compound, space group, case, functional, result
trigonal VPuNaBr₆, P3̄1c, -, hybrid DFT (HSE06), computed least direct gap 2.72 eV
orthorhombic EuRbI₃, Cmcm, -, hybrid DFT (HSE06), computed band gap 3.14 eV
tetragonal MnRb₂I₅Br, I4mm, -, PBEsol+SOC, net magnetic moment 0.35 μB per atom
triclinic Al₈Rh₂Ir, P1, "neutral Rh-on-Al antisite (site 8 of 8), supercell size: 33 atoms", DFT (PBEsol), density of states within about 0.4 eV of the Fermi level 0.377 states/eV per atom